Simulation summary

With r2SCAN, we obtain for Sc substituting for Hf in HfGe2 (space group P3212) (1 in 9) an average DOS within approximately ±0.4 eV of the Fermi level of 0.372 states/eV per atom.
With r2SCAN, we obtain for cubic Ba6HfO8 (space group No. 225) (300 K) a lattice thermal conductivity κL of 1.9 W/(m·K), a lattice thermal conductivity κ_pure of isotopically pure material of 1.9 W/(m·K), a phonon thermal conductivity for a grain size of 100 nm of 1.6 W/(m·K), a lattice component of thermal diffusivity of 1.0 mm²/s, an isochoric heat capacity per unit volume of 1.79 MJ/(m³ K) and a heat-capacity-weighted anharmonic phonon linewidth as a percentage of frequency of 5.5.
Calculations on rhombohedral NaTl2AlF6 (space group No. 166) with r2SCAN yield an energy above the ground-state hull of 20 meV/atom, an atomization energy per atom of 4.38 eV atom⁻¹, a ρ_calc of 6.38 g cm⁻³ and a formation energy per atom including spin-orbit coupling of -2.926 eV atom⁻¹.
With HSE06, we obtain for tetragonal Ba4Zn (space group No. 87) a volume of 52.5 Å³ per atom.
With HSE06+D3(BJ), we obtain for ZrHf2S2Se4 (space group P3m1) (remark: without LO-TO splitting) a maximum zone-center phonon frequency (no LO-TO splitting) of 341 cm^-1.
Calculations on triclinic MgCrO4·5H2O (space group No. 2) with r²SCAN+rVV10 yield an effective mass of electrons at an angle of 3° to the crystallographic a axis of 9.8 m_0.
Calculations on tetragonal CaFe3 (space group No. 99) with PBEsol+DMFT at 600 K with a fixed double counting yield a magnetic-ion contribution to the states at the poorer edge of the DMFT gap (0 if there is no gap or a wide band sets it) of 0.00 % and a site-averaged persistent magnetic moment μ_Fe in DMFT of 2.13 μ_B.
Calculations on amorphous Al0.4Hf0.38La0.22O1.69 with r²SCAN+rVV10 (remark: a learned potential made the glass; this method failed its lab check; its conductivities tend to be low) yield a κAF at 600 K of 0.958 W/(m·K).